Simulation summary

BaRh2Zn3 (P6/mmm); r2SCAN; electric field gradient V_zz at Zn: 7.89 ×10²¹ V/m²; Zn quadrupolar asymmetry parameter η_Q: 0.06; magnitude of e²qQ/h at the Zn site: 23.3 MHz; highest NQR transition frequency for Zn: 6.97 MHz
NaPbInTe3 (P21/m); r2SCAN+rVV10; electric field gradient V_zz at In: -9.26 ×10²¹ V/m²; In quadrupolar asymmetry parameter η_Q: 0.23; magnitude of e²qQ/h at the In site: 173 MHz; highest NQR transition frequency for In: 28.7 MHz
K2TlScF6 (R-3); r2SCAN; electric field gradient V_zz at K: 1.70 ×10²¹ V/m²; K quadrupolar asymmetry parameter η_Q: 0.00; magnitude of e²qQ/h at the K site: 2.47 MHz; highest NQR transition frequency for K: 1.24 MHz; electric field gradient V_zz at Tl: 6.49 ×10²¹ V/m²; Tl quadrupolar asymmetry parameter η_Q: 0.00
InNbTe2 (P-6m2); r2SCAN+rVV10; electric field gradient V_zz at In: 0.80 ×10²¹ V/m²; In quadrupolar asymmetry parameter η_Q: 0.00; magnitude of e²qQ/h at the In site: 14.9 MHz; highest NQR transition frequency for In: 2.48 MHz; electric field gradient V_zz at Nb: -5.50 ×10²¹ V/m²; Nb quadrupolar asymmetry parameter η_Q: 0.00
Ni2RhCu5 (Pbam); r2SCAN; electric field gradient V_zz at Ni: -1.81 ×10²¹ V/m²; Ni quadrupolar asymmetry parameter η_Q: 0.07; magnitude of e²qQ/h at the Ni site: 7.11 MHz; highest NQR transition frequency for Ni: 3.56 MHz; electric field gradient V_zz at Rh: -4.34 ×10²¹ V/m²; Rh quadrupolar asymmetry parameter η_Q: 0.26
Tl2MnBr3F (Immm); r2SCAN+U+rVV10; electric field gradient V_zz at F: 9.03 ×10²¹ V/m²; F quadrupolar asymmetry parameter η_Q: 0.04
RaNp2F11 (Ibam); r2SCAN+U; electric field gradient V_zz at Ra: 3.87 ×10²¹ V/m²; Ra quadrupolar asymmetry parameter η_Q: 0.61
Ca3RhPd2 (Cmmm); r2SCAN; electric field gradient V_zz at Rh: 0.93 ×10²¹ V/m²; Rh quadrupolar asymmetry parameter η_Q: 0.55
Cs2K3TlI6 (C2/m); r2SCAN+rVV10; electric field gradient V_zz at Cs: -2.12 ×10²¹ V/m²; Cs quadrupolar asymmetry parameter η_Q: 0.63; magnitude of e²qQ/h at the Cs site: 0.176 MHz; highest NQR transition frequency for Cs: 0.036 MHz; electric field gradient V_zz at Tl: -1.80 ×10²¹ V/m²; Tl quadrupolar asymmetry parameter η_Q: 0.91
Sr6Si2NF (Fm-3m); r2SCAN+rVV10; electric field gradient V_zz at Sr: -5.47 ×10²¹ V/m²; Sr quadrupolar asymmetry parameter η_Q: 0.00; magnitude of e²qQ/h at the Sr site: 40.3 MHz; highest NQR transition frequency for Sr: 6.72 MHz; electric field gradient V_zz at Si: 0.00 ×10²¹ V/m²; electric field gradient V_zz at N: 0.00 ×10²¹ V/m²
PdAu5Sn8 (I-4); r2SCAN; electric field gradient V_zz at Pd: -0.87 ×10²¹ V/m²; Pd quadrupolar asymmetry parameter η_Q: 0.00; magnitude of e²qQ/h at the Pd site: 13.9 MHz; highest NQR transition frequency for Pd: 4.17 MHz
Mg2AuZn (Cmcm); r2SCAN; electric field gradient V_zz at Mg: -1.26 ×10²¹ V/m²; Mg quadrupolar asymmetry parameter η_Q: 0.61; magnitude of e²qQ/h at the Mg site: 6.08 MHz; highest NQR transition frequency for Mg: 1.72 MHz; electric field gradient V_zz at Zn: 6.35 ×10²¹ V/m²; Zn quadrupolar asymmetry parameter η_Q: 0.72
YNi4Pd8 (I4/mmm); r2SCAN; electric field gradient V_zz at Y: -0.13 ×10²¹ V/m²; Y quadrupolar asymmetry parameter η_Q: 0.00; electric field gradient V_zz at Ni: -4.02 ×10²¹ V/m²; Ni quadrupolar asymmetry parameter η_Q: 0.49; magnitude of e²qQ/h at the Ni site: 15.8 MHz; highest NQR transition frequency for Ni: 8.19 MHz
SrSb2F12 (C2); r2SCAN+rVV10; electric field gradient V_zz at Sr: -1.21 ×10²¹ V/m²; Sr quadrupolar asymmetry parameter η_Q: 0.55; magnitude of e²qQ/h at the Sr site: 8.93 MHz; highest NQR transition frequency for Sr: 1.45 MHz; electric field gradient V_zz at Sb: 5.08 ×10²¹ V/m²; Sb quadrupolar asymmetry parameter η_Q: 0.25
Pb2MnWO6 (Pnma); r2SCAN+U; electric field gradient V_zz at Pb: -23.0 ×10²¹ V/m²; Pb quadrupolar asymmetry parameter η_Q: 0.54; electric field gradient V_zz at Mn: 3.53 ×10²¹ V/m²; Mn quadrupolar asymmetry parameter η_Q: 0.67; magnitude of e²qQ/h at the Mn site: 28.1 MHz; highest NQR transition frequency for Mn: 7.87 MHz
Ba3PuZr2O9 (P-3m1); r2SCAN+U; electric field gradient V_zz at Zr: 0.92 ×10²¹ V/m²; Zr quadrupolar asymmetry parameter η_Q: 0.00; magnitude of e²qQ/h at the Zr site: 3.91 MHz; highest NQR transition frequency for Zr: 1.17 MHz
ZrP2 (Pnma); r2SCAN; electric field gradient V_zz at Zr: 1.82 ×10²¹ V/m²; Zr quadrupolar asymmetry parameter η_Q: 0.83; magnitude of e²qQ/h at the Zr site: 7.76 MHz; highest NQR transition frequency for Zr: 2.11 MHz
Rb3Sr2PaO6 (C2/m); r2SCAN; electric field gradient V_zz at Sr: 8.46 ×10²¹ V/m²; Sr quadrupolar asymmetry parameter η_Q: 0.04; magnitude of e²qQ/h at the Sr site: 62.4 MHz; highest NQR transition frequency for Sr: 10.4 MHz; electric field gradient V_zz at Pa: 29.3 ×10²¹ V/m²; Pa quadrupolar asymmetry parameter η_Q: 0.03
CaYAgTe2S (Cmcm); r2SCAN+rVV10; electric field gradient V_zz at Y: -1.67 ×10²¹ V/m²; Y quadrupolar asymmetry parameter η_Q: 0.82; electric field gradient V_zz at Te: 14.6 ×10²¹ V/m²; Te quadrupolar asymmetry parameter η_Q: 0.12; electric field gradient V_zz at S: 4.09 ×10²¹ V/m²; S quadrupolar asymmetry parameter η_Q: 1
C11H14ClNO (P-1); r2SCAN+rVV10; electric field gradient V_zz at O: -14.5 ×10²¹ V/m²; O quadrupolar asymmetry parameter η_Q: 0.42; magnitude of e²qQ/h at the O site: 8.97 MHz; highest NQR transition frequency for O: 2.61 MHz; electric field gradient V_zz at N: -7.33 ×10²¹ V/m²; N quadrupolar asymmetry parameter η_Q: 0.26
Pd8Au2Sn (C2/m); r2SCAN; electric field gradient V_zz at Sn: 2.85 ×10²¹ V/m²; Sn quadrupolar asymmetry parameter η_Q: 0.38
Y8C3OS4 (R-3m); r2SCAN; electric field gradient V_zz at C: -0.33 ×10²¹ V/m²; C quadrupolar asymmetry parameter η_Q: 0.45; electric field gradient V_zz at O: -0.02 ×10²¹ V/m²
K2AgCu2Cl6 (C2/m); r2SCAN+U+rVV10; electric field gradient V_zz at Cu: 7.28 ×10²¹ V/m²; Cu quadrupolar asymmetry parameter η_Q: 0.56; magnitude of e²qQ/h at the Cu site: 38.7 MHz; highest NQR transition frequency for Cu: 20.3 MHz
AgBiPdF6 (P4_2nm); r2SCAN; electric field gradient V_zz at Ag: 4.25 ×10²¹ V/m²; Ag quadrupolar asymmetry parameter η_Q: 0.79; electric field gradient V_zz at Bi: 8.65 ×10²¹ V/m²; Bi quadrupolar asymmetry parameter η_Q: 0.97; magnitude of e²qQ/h at the Bi site: 88.2 MHz; highest NQR transition frequency for Bi: 13.5 MHz